Compound; Symmetry; Method; r2SCAN resistivity of a square wire of width 8 nm at 300 K, including any spin-orbit correction [μΩ-cm]; r2SCAN Drude scattering time τ of electrons at 300 K, including any SOC correction [fs]; Phonon-limited resistivity at 77 K from the Ziman formula (r2SCAN, including any spin-orbit correction) [μΩ-cm]; Drude plasma energy at the r2SCAN level, with any correction for the spin-orbit interaction [eV]; d ln ρ_e-ph/dT at T = 300 K (r2SCAN, SOC-corrected where applicable) [% per K]; Resistivity anisotropy ρ_max/ρ_min
orthorhombic Nb2BN; Cmcm; r2SCAN meta-GGA; 31.8; 8.8; 3.14; 4.78; 0.397; 2.43